{"formula": "cubic PtScLi", "sg": "F-43m", "xc": "DFT-r2SCAN", "net magnetic moment [μB/atom]": 0.00}
{"formula": "tetragonal NiRb2Cl5", "sg": "I4mm", "xc": "r2SCAN+U+rVV10", "net magnetic moment [μB/atom]": 0.12}
{"formula": "MgIn2As2", "sg": "R-3m", "xc": "r2SCAN+rVV10", "net magnetic moment [μB/atom]": 0.00}
{"formula": "TlPd(SO4)2", "sg": "P-1", "xc": "DFT-r2SCAN", "net magnetic moment [μB/atom]": 0.00}
{"formula": "rhombohedral VCrO3", "sg": "R3c", "xc": "r2SCAN+U", "remark": "the magnetic order is undecided", "net magnetic moment [μB/atom]": 0.00}
{"formula": "triclinic CrSb2F12", "sg": "P-1", "xc": "r2SCAN+U+rVV10", "net magnetic moment [μB/atom]": 0.27}
{"formula": "trigonal Ga5InN4", "sg": "P3m1", "xc": "DFT-r2SCAN", "net magnetic moment [μB/atom]": 0.00}
{"formula": "Sb2AsS2", "sg": "C2/m", "xc": "optB86b-vdW", "net magnetic moment [μB/atom]": 0.00}
{"formula": "Ca7Au3", "sg": "Pbca", "xc": "DFT-r2SCAN", "net magnetic moment [μB/atom]": 0.00}
{"formula": "orthorhombic TcBr3", "sg": "Pmmn", "xc": "r2SCAN+rVV10", "net magnetic moment [μB/atom]": 0.00}
{"formula": "trigonal Ni8Co2MnFe", "sg": "P-31m", "xc": "r2SCAN+rVV10", "net magnetic moment [μB/atom]": 1.30}
{"formula": "monoclinic MnP3O9", "sg": "Cc", "xc": "r2SCAN+U", "net magnetic moment [μB/atom]": 0.31}
{"formula": "orthorhombic Ga9Ag2Ca3", "sg": "Immm", "xc": "DFT-r2SCAN", "net magnetic moment [μB/atom]": 0.00}
{"formula": "tetragonal Ga5AuCo4", "sg": "P4/mmm", "xc": "MS-PBEl", "net magnetic moment [μB/atom]": 0.20}
{"formula": "orthorhombic CrMgF5", "sg": "P212121", "xc": "r2SCAN+U", "net magnetic moment [μB/atom]": 0.43}
{"formula": "tetragonal CuGdOSe", "sg": "P4/nmm", "xc": "DFT-r2SCAN", "net magnetic moment [μB/atom]": 0.00}
{"formula": "orthorhombic Ti3SiO", "sg": "Cmcm", "xc": "DFT-r2SCAN", "net magnetic moment [μB/atom]": 0.00}
{"formula": "Ni2GaSbO6", "sg": "R3", "xc": "r2SCAN+U", "net magnetic moment [μB/atom]": 0.00}
{"formula": "Cs2BaBr4", "sg": "I-42d", "xc": "r2SCAN+rVV10", "net magnetic moment [μB/atom]": 0.00}
{"formula": "tetragonal IrRh2Cr", "sg": "P4/mmm", "xc": "DFT-r2SCAN", "net magnetic moment [μB/atom]": 0.00}
{"formula": "orthorhombic PdY2Ca", "sg": "Cmcm", "xc": "DFT-r2SCAN", "net magnetic moment [μB/atom]": 0.32}
{"formula": "tetragonal Mn2BaP2", "sg": "I4/mmm", "xc": "HSE06+D3", "remark": "in its own antiferromagnetic order", "net magnetic moment [μB/atom]": 0.00}
{"formula": "K3AuO", "sg": "Pm-3m", "xc": "DFT-r2SCAN", "net magnetic moment [μB/atom]": 0.00}
{"formula": "MnZr(AsO4)2", "sg": "I-4m2", "xc": "r2SCAN+U", "net magnetic moment [μB/atom]": 0.00}
{"formula": "PbPt35S36", "sg": "Pmm2", "xc": "r2SCANh", "net magnetic moment [μB/atom]": 0.00}
{"formula": "orthorhombic La6As4P", "sg": "Cmcm", "xc": "r2SCAN+rVV10", "net magnetic moment [μB/atom]": 0.08}
{"formula": "hexagonal Tl2MnTh6", "sg": "P-62m", "xc": "DFT-r2SCAN", "net magnetic moment [μB/atom]": 0.00}
{"formula": "rhombohedral Fe3Mg2P", "sg": "R-3m", "xc": "DFT-r2SCAN", "net magnetic moment [μB/atom]": 0.00}
{"formula": "NaPdF3", "sg": "P-1", "xc": "DFT-HSE06", "net magnetic moment [μB/atom]": 0.00}
{"formula": "Li2NiSnO4", "sg": "P2/m", "xc": "r2SCAN+U", "net magnetic moment [μB/atom]": 0.00}
{"formula": "monoclinic InCoTlF6", "sg": "C2/m", "xc": "r2SCAN+U", "net magnetic moment [μB/atom]": 0.00}
{"formula": "cubic IrYRa2O6", "sg": "Fm-3m", "xc": "DFT-r2SCAN", "net magnetic moment [μB/atom]": 0.20}